Computed values

compound, symmetry, case, method, frequency of the lowest Γ-point optical mode (negative values denote imaginary frequencies) [1/cm], mean coefficient of linear thermal expansion at room temperature [10⁻⁶/K], CTE perpendicular to c at room temperature [10⁻⁶/K], linear thermal expansion coefficient parallel to the c axis at room temperature [10⁻⁶/K], Grüneisen parameter at room temperature, C_p(300 K) [J/(mol K)], observed
WC-type NbN, P-6m2, at 7.5 GPa, r2SCAN meta-GGA, 539.3, 3.752, 3.917, 3.423, 1.459, 35.98, "NbN (fcc, Fm-3m) at ambient pressure: linear thermal expansion coefficient 10.1 10⁻⁶/K; NbN (phase not stated) at ambient pressure: linear thermal expansion coefficient 10.1 10⁻⁶/K (293 to 543 K), heat capacity 38.99 J/(mol K) (298.15 K)"
MgBe2As2, P-3m1, -, r2SCAN meta-GGA, 104.3, 12.37, 11.01, 15.07, 1.379, 107.95, -